Simulation summary

formula; space group; system; method; mean isomer shift δ with respect to CaSnO3 or SnO2 [mm/s]
Ba2Rh3AuSn4; P-4m2; 119Sn Mössbauer spectrum; r2SCAN meta-GGA; 1.87